We ran r²SCAN on Nb2Zr2B3 in C2/m and found that its cell volume V (Z = 2) is 209.4 Å³.

When Pb₂Ru in I4/mcm, No. 140 is calculated with r2SCAN+rVV10, the volume of the unit cell is 257.3 Å³ and the number of atoms in the cell is 12.

We ran HSE on Mo2TiSi3 in Amm2 and found that its unit cell volume (Z = 2) is 168.7 Å³.

When InYF₄ in C2/c, No. 15 is calculated with r²SCAN, the conventional cell volume is 442.1 Å³ and the number of atoms in the cell is 24.

When perovskite NiKF₃ is calculated with GGA-PBE, the unit cell volume (5 atoms) is 66.71 Å³ and the volume per atom is 13.34 Å³.

When Fe₂SrF₆ in C2/m, No. 12 is calculated with r2SCAN+U, the cell volume V is 277.2 Å³ and the number of atoms in the cell is 18.

We ran GGA-PBE on vacancy-ordered double perovskite TiCs₂Cl₆ and found that its unit-cell volume (Z = 4) is 1181 Å³.

When NbTa in I4₁/amd, No. 141 is calculated with MS1, the unit cell volume is 141.6 Å³ and the number of formula units Z is 4.